First-principles data

Compound; Symmetry; Theory; Unit cell volume [Å³]; Number of formula units Z
Ca₂Pt₉Ga₆; P6/mmm; r²SCAN; 317.9; 1